rock-salt NaF (Fm-3m) / RPBE / unit cell volume (Z = 4) 111.9 Å³ / volume per atom 13.99 Å³
trigonal Nb2W4Mo3 (P-3m1) / DFT-PBEsol / volume of the conventional unit cell (9 atoms) 143.0 Å³
oP10-CrB4 / DFT (LDA) / volume of the conventional unit cell (10 atoms) 70.52 Å³
tetragonal CuO (P42/mmc) / MACE-MPA-0 (machine-learned potential) / unit-cell volume (4 atoms) 44.76 Å³
monoclinic Ta2Nb2As4Sb3P (Cm) / PET-OMat-S (machine-learned potential) / unit cell volume 476.7 Å³ / number of formula units Z 2
monoclinic Cs2Os2O9 (Cm) / DFT (r2SCAN) / unit-cell volume 523.9 Å³ / number of formula units Z 2
orthorhombic RbCN (Pmmn) / DFT-PBEsol / unit-cell volume 153.8 Å³ / number of atoms in the cell 6 / volume per atom 25.63 Å³
tetragonal Sr2ZrRuO6 (I4/m) / DFT-PBEsol / unit cell volume (Z = 2) 256.5 Å³ / volume per atom 12.82 Å³
tetragonal RbCu4Se3 (P4/mmm) / DFT (r2SCAN) / volume of the conventional unit cell (8 atoms) 161.8 Å³
rhombohedral Ba3Mg2HgB3O9F3 (R3) / SevenNet-0 (machine-learned potential) / cell volume (hexagonal axes) 926.1 Å³ / number of formula units Z 3
rhombohedral ordered Mg0.75Zn0.25O (R-3m) / DFT (r2SCAN) / unit cell volume (hexagonal axes, 24 atoms) 225.6 Å³ / volume per atom 9.400 Å³
tetragonal BaB2Se4 (P4/nbm) / DFT-PBE / volume of the conventional unit cell 353.5 Å³ / number of formula units Z 2
rhombohedral SrTi3N4 (R-3m) / DFT (r2SCAN) / unit cell volume (hexagonal axes) 262.8 Å³ / number of formula units Z 3
Ca3Al2Se6 (R3) / DFT (r2SCAN) / conventional cell volume (hexagonal axes) 940.0 Å³ / number of atoms in the cell 33
MnFeNbO6 (Pna21) / r2SCAN+U / unit cell volume 416.5 Å³ / number of atoms in the cell 36
tetragonal Cs4KCuO2Te (P4/mmm) / MACE-MPA-0+D3(BJ) (machine-learned potential) / volume of the unit cell (9 atoms) 318.2 Å³